First-principles data

At the r²SCAN level, Dy<sub>3</sub>Ni<sub>6</sub>Si<sub>2</sub> (Im-3m) shows a permittivity at 633 nm (ε1) of -12 and a permittivity at 633 nm (ε2) of 28.